r2SCAN+rVV10 predicts that Ba4As (space group Cm) has a magnetic moment of 0.17 μB per atom.
r2SCAN gives MoTi (space group Pm3̄m, no. 221) a magnetic moment of 0.00 μB per atom.
r2SCAN gives GaCrTi3Se8 (space group R3m) a magnetic moment of 0.00 μB per atom.
r2SCAN+rVV10 predicts that CuAgF₃ (space group Pnma, no. 62) has a magnetic moment of 0.00 μB per atom.
PBEsol+U predicts that OsFeSrO₆ (space group P312, no. 149) has a magnetic moment of 0.43 μB per atom.
PBEsol gives Ni₉CoSn₂ (space group P4/mmm, no. 123) a magnetic moment of 0.38 μB per atom.
r2SCAN gives ordered CsMg₀.₅Cd₀.₅F₃ (space group Fm3̄m, no. 225) a magnetic moment of 0.00 μB per atom.
PBEsol gives MnRu4Pb3 (space group I4/mmm) (+1.6% biaxial strain in the (001) plane) a magnetic moment of 0.00 μB per atom.
r2SCAN gives Eu₄GeSTe₄ (space group I4mm, no. 107) a magnetic moment of 2.80 μB per atom.
r2SCAN+rVV10 predicts that ThGd₂CaAs₄ (space group Cmmm, no. 65) has a magnetic moment of 0.00 μB per atom.
r2SCAN gives Sn₃Ba₃Si₂O₁₃ (space group P6̄2m, no. 189) a magnetic moment of 0.00 μB per atom.
r2SCAN predicts that In₃PtMn₂ (space group P4/mmm, no. 123) has a magnetic moment of 1.20 μB per atom.
HSE06 predicts that In₂Cu₃Co (space group Cm, no. 8) has a magnetic moment of 0.28 μB per atom.
PBE gives Co3Al2Si3O12 (space group Ia-3d) (remark: in its own antiferromagnetic order) a magnetic moment of 0.00 μB per atom.
HSE06 gives Ga₇LiN₇H (space group P3m1, no. 156) a magnetic moment of 0.00 μB per atom.
r2SCAN+rVV10 gives UAgTlTe₃ (space group Cmcm, no. 63) a magnetic moment of 0.00 μB per atom.
r2SCAN predicts that Hg₂Cu₂SF₆ (space group Fd3̄m, no. 227) has a magnetic moment of 0.18 μB per atom.
r2SCAN predicts that Al₂Ni₁₅Ca₂ (space group R3̄m, no. 166) has a magnetic moment of 0.31 μB per atom.
r2SCAN predicts that GaCr₆Ge (space group Pm3̄, no. 200) has a magnetic moment of 0.00 μB per atom.
r2SCAN gives AgYbGdS₃ (space group C2/m, no. 12) a magnetic moment of 0.00 μB per atom.
r2SCAN predicts that Rb3KRh2O6 (space group C2/m) has a magnetic moment of 0.00 μB per atom.
r2SCAN predicts that IrLiCsCl₆ (space group P312, no. 149) has a magnetic moment of 0.11 μB per atom.
r2SCAN predicts that MnFe2Ni (space group I4/mmm) (remark: doubtful: it relaxed to a cell whose proportions differ from the given one's by over 8%) has a magnetic moment of 2.43 μB per atom.
r2SCAN gives B20 CoSi (space group P213) a magnetic moment of 0.00 μB per atom.